Calculated properties

| Formula | Symmetry | Case | Method | Remark | Result |
|---|---|---|---|---|---|
| KNaTe | Pnma | K vacancy, in the growth that favours it most | r²SCAN+rVV10 with HSE06 band edges | further charges may be stable | defect formation energy of the 0 charge state for EF at the valence band edge 0.95 eV; defect formation energy of the -1 charge state for EF at the valence band edge 1.63 eV |
| DyMoO4Cl | C2/m | Zr_Dy, in the growth that favours it most | r²SCAN with HSE06 band edges | further charges may be stable | defect formation energy of the +1 charge state for EF at the valence band edge -1.58 eV; defect formation energy of the 0 charge state for EF at the valence band edge 0.80 eV |
| zincblende GaAs | - | P_As, in the growth that favours it most | r²SCAN with HSE06 band edges | - | defect formation energy of the 0 charge state for EF at the valence band edge 0.05 eV |
| hexagonal delafossite CuScO2 | - | V_Cu, in the growth that favours it most | r²SCAN with HSE06 band edges | further charges may be stable | defect formation energy of the -1 charge state for EF at the valence band edge 2.02 eV |
| SrHg2O2Cl2 | P2_1/c | La_Hg, site 4e at 0.4 0.67 0.37, in equilibrium with the phases into which the crystal would decompose | r²SCAN with HSE06 band edges | further charges may be stable | defect formation energy of the +1 charge state for EF at the valence band edge -1.41 eV; defect formation energy of the -1 charge state for EF at the valence band edge 4.40 eV |
| TiFeIrAl | F-43m | C_Al, in the growth that favours it most | r²SCAN with HSE06 band edges | - | defect formation energy of the +1 charge state for EF at the valence band edge 5.00 eV; defect formation energy of the 0 charge state for EF at the valence band edge 5.32 eV |
| ZrTiO4 | P2/c | Fe on Zr's site, in the growth that favours it most | r²SCAN with HSE06 band edges | further charges may be stable | defect formation energy of the 0 charge state for EF at the valence band edge 2.26 eV; defect formation energy of the -1 charge state for EF at the valence band edge 3.72 eV |
| SbAsTeSe2 | R3m | Tm_Sb, in the growth that favours it most | r²SCAN+rVV10 with HSE06 band edges | - | defect formation energy of the 0 charge state for EF at the valence band edge 0.15 eV |
| 3R-MoSeS | - | N_Se, in the growth that favours it most | r²SCAN+rVV10 with HSE06 band edges | - | defect formation energy of the 0 charge state for EF at the valence band edge 1.48 eV; defect formation energy of the -1 charge state for EF at the valence band edge 1.56 eV |
| w-BN | - | N_B, in the growth that favours it most | r²SCAN with HSE06 band edges | - | defect formation energy of the +2 charge state for EF at the valence band edge 5.01 eV; defect formation energy of the +1 charge state for EF at the valence band edge 6.33 eV; defect formation energy of the 0 charge state for EF at the valence band edge 9.08 eV; defect formation energy of the -1 charge state for EF at the valence band edge 13.61 eV; defect formation energy of the -2 charge state for EF at the valence band edge 18.71 eV |
| wurtzite InN | P63mc | Sn on In's site, in equilibrium with the phases into which the crystal would decompose | r²SCAN with HSE06 band edges | further charges may be stable; Its formation energy is below zero at every Fermi level, so either the crystal takes up this defect in bulk, or a competing phase that would limit it isn't listed | defect formation energy of the +1 charge state for EF at the valence band edge -1.41 eV; defect formation energy of the 0 charge state for EF at the valence band edge -0.74 eV |
| B6As | R-3m | Te_As, in the growth that favours it most | r²SCAN with HSE06 band edges | further charges may be stable | defect formation energy of the +1 charge state for EF at the valence band edge -0.97 eV; defect formation energy of the 0 charge state for EF at the valence band edge 1.83 eV; defect formation energy of the -1 charge state for EF at the valence band edge 5.59 eV |
| Hf3ZrS8 | R-3m | S_i, in the growth that favours it most | r²SCAN+rVV10 with HSE06 band edges | further charges may be stable | defect formation energy of the 0 charge state for EF at the valence band edge 1.45 eV; defect formation energy of the -2 charge state for EF at the valence band edge 4.95 eV |
| Cu2HgSiTe2S2 | C2 | Li_Hg, in the growth that favours it most | r²SCAN with HSE06 band edges | - | defect formation energy of the 0 charge state for EF at the valence band edge 0.40 eV; defect formation energy of the -1 charge state for EF at the valence band edge 0.42 eV |
| baddeleyite TiO2 | - | Li_i, in the growth that favours it most | r²SCAN with HSE06 band edges | further charges may be stable | defect formation energy of the +1 charge state for EF at the valence band edge -1.35 eV |
| 2H-WS2 | P6_3/mmc | Ni_i, in the growth that favours it most | r²SCAN+rVV10 with HSE06 band edges | further charges may be stable | defect formation energy of the +2 charge state for EF at the valence band edge 1.03 eV; defect formation energy of the +1 charge state for EF at the valence band edge 0.51 eV; defect formation energy of the 0 charge state for EF at the valence band edge 0.61 eV |
| MgAg2GeS4 | I-4 | Tb substituting for Ag, Wyckoff position 2c at (0, 0.5, 0.25), growth conditions giving the defect its lowest formation energy | r²SCAN with HSE06 band edges | - | defect formation energy of the +2 charge state for EF at the valence band edge -0.23 eV; defect formation energy of the 0 charge state for EF at the valence band edge 3.04 eV |
| Li2HPO3·H2O | P2_1/c | F_O, site 4e at 0.26 0.14 0.25, in equilibrium with the phases into which the crystal would decompose | r²SCAN+rVV10 with HSE06 band edges | - | defect formation energy of the +1 charge state for EF at the valence band edge -2.70 eV; defect formation energy of the -1 charge state for EF at the valence band edge 4.93 eV |
| Cs2ZrF6 | P-3m1 | H_i, in the growth that favours it most | r²SCAN with HSE06 band edges | - | defect formation energy of the +1 charge state for EF at the valence band edge -3.90 eV; defect formation energy of the -1 charge state for EF at the valence band edge 8.49 eV |
| alpha-quartz-type AlPO4 | - | Cl_O, site 6c at 0.16 0.74 0.78, in the growth that favours it most | r²SCAN with HSE06 band edges | - | defect formation energy of the +1 charge state for EF at the valence band edge -2.42 eV; defect formation energy of the 0 charge state for EF at the valence band edge 2.90 eV; defect formation energy of the -1 charge state for EF at the valence band edge 7.72 eV |
| CaZn(CO3)2 | R-3 | La on Ca's site, in the growth that favours it most | r²SCAN with HSE06 band edges | - | defect formation energy of the +1 charge state for EF at the valence band edge -2.30 eV; defect formation energy of the 0 charge state for EF at the valence band edge 2.90 eV; defect formation energy of the -1 charge state for EF at the valence band edge 7.81 eV |
| Ag2InAlO4 | P-3m1 | Mg_Al, in equilibrium with the phases into which the crystal would decompose | r²SCAN with HSE06 band edges | further charges may be stable | defect formation energy of the 0 charge state for EF at the valence band edge 0.18 eV; defect formation energy of the -1 charge state for EF at the valence band edge 0.64 eV |
| Sr2(CN2)Cl2 | C2/m | N vacancy, in the growth that favours it most | r²SCAN with HSE06 band edges | - | defect formation energy of the +1 charge state for EF at the valence band edge -2.21 eV; defect formation energy of the 0 charge state for EF at the valence band edge 1.89 eV; defect formation energy of the -1 charge state for EF at the valence band edge 6.62 eV; defect formation energy of the -2 charge state for EF at the valence band edge 11.99 eV; defect formation energy of the -3 charge state for EF at the valence band edge 17.64 eV |
| BaB2Se6 | Cmce | V_Se, site 16g at 0.21 0.19 0.59, in the growth that favours it most | r²SCAN with HSE06 band edges | further charges may be stable | defect formation energy of the +2 charge state for EF at the valence band edge 0.80 eV; defect formation energy of the +1 charge state for EF at the valence band edge 0.77 eV; defect formation energy of the 0 charge state for EF at the valence band edge 1.07 eV |
| orthorhombic-I HfO2 | - | H_i, in the growth that favours it most | r²SCAN with HSE06 band edges | - | defect formation energy of the +1 charge state for EF at the valence band edge -1.91 eV; defect formation energy of the -1 charge state for EF at the valence band edge 6.46 eV |
| Cu2BeSiTe4 | I-42m | Be_Cu, in the growth that favours it most | r²SCAN+rVV10 with HSE06 band edges | - | defect formation energy of the +1 charge state for EF at the valence band edge 0.24 eV; defect formation energy of the 0 charge state for EF at the valence band edge 1.03 eV |
| YSc2In3Se6 | C2/m | H_i, in the growth that favours it most | r²SCAN+rVV10 with HSE06 band edges | - | defect formation energy of the +1 charge state for EF at the valence band edge 2.30 eV; defect formation energy of the 0 charge state for EF at the valence band edge 1.59 eV; defect formation energy of the -1 charge state for EF at the valence band edge 1.59 eV |
| LaAs2 | P2_1/c | O_As, site 4e at 0.46 0.15 0.67, in the growth that favours it most | r²SCAN+rVV10 with HSE06 band edges | - | defect formation energy of the +1 charge state for EF at the valence band edge 2.55 eV; defect formation energy of the 0 charge state for EF at the valence band edge 1.82 eV; defect formation energy of the -1 charge state for EF at the valence band edge 1.83 eV |
| ZnP2S6 | C2/c | S_Zn, in the growth that favours it most | r²SCAN with HSE06 band edges | further charges may be stable | defect formation energy of the +1 charge state for EF at the valence band edge 1.07 eV; defect formation energy of the 0 charge state for EF at the valence band edge 1.17 eV; defect formation energy of the -1 charge state for EF at the valence band edge 3.01 eV; defect formation energy of the -2 charge state for EF at the valence band edge 5.18 eV |
| rocksalt PbSe | - | Co_Pb, in the growth that favours it most | r²SCAN+rVV10 with HSE06 band edges | - | defect formation energy of the 0 charge state for EF at the valence band edge 0.81 eV; defect formation energy of the -1 charge state for EF at the valence band edge 1.68 eV |
| cristobalite-like GeSe2 | I-42d | Ga_Ge, in the growth that favours it most | r²SCAN+rVV10 with HSE06 band edges | - | defect formation energy of the +1 charge state for EF at the valence band edge 0.84 eV; defect formation energy of the 0 charge state for EF at the valence band edge 0.85 eV; defect formation energy of the -1 charge state for EF at the valence band edge 1.26 eV |
| YAgSe2 | P2_12_12_1 | N_Se, site 4a at 0.23 0.99 0.53, in the growth that favours it most | r²SCAN with HSE06 band edges | - | defect formation energy of the 0 charge state for EF at the valence band edge 3.04 eV; defect formation energy of the -1 charge state for EF at the valence band edge 3.07 eV |